Computed values

Sn2PbGeSi8 (Cm) by MACE-MPA-0 (machine-learned potential) -> volume of the unit cell 585.7 Å³, number of formula units Z 2
Li2CeAcSe4 (P2/m) by r2SCAN+rVV10 -> volume of the unit cell (Z = 1) 210.5 Å³, volume per atom 26.31 Å³
cubic perovskite rubidium zinc fluoride by GGA-PBEsol -> volume of the unit cell (Z = 1) 69.16 Å³
Al₅N₂P₃ (Imm2, No. 44) by MACE-MPA-0 (machine-learned potential) -> volume of the unit cell 319.1 Å³, number of formula units Z 2
Th (thorium) (Fm3̄m, No. 225) by GGA-PBE -> volume of the unit cell (4 atoms) 128.2 Å³, volume per atom 32.06 Å³
Ta₄₉As₆Se₁₇ (Pm, No. 6) by r2SCAN+rVV10 -> volume of the unit cell (Z = 1) 1322 Å³
Ni₁₂Ho₂P₇ (P6̄, No. 174) by r²SCAN -> volume of the unit cell (21 atoms) 254.5 Å³
Ti2SnPtSe8 (P2/m) by vdW-DF -> volume of the unit cell 310.3 Å³, number of formula units Z 1
Hf₂SrBaO₆ (P4/mmm, No. 123) by r²SCAN -> volume of the unit cell 141.3 Å³, number of formula units Z 1
PtVTa₅Sb (Pmm2, No. 25) by SevenNet-l3i5 (machine-learned potential) -> volume of the unit cell (Z = 1) 140.8 Å³, volume per atom 17.60 Å³
PtSi₂ (Pnnm, No. 58) by rev-vdW-DF2 -> volume of the unit cell (6 atoms) 97.46 Å³
Th₃GaIn₂CsTe₃ (C2/m, No. 12) by r2SCAN+rVV10 -> volume of the unit cell (Z = 4) 1424 Å³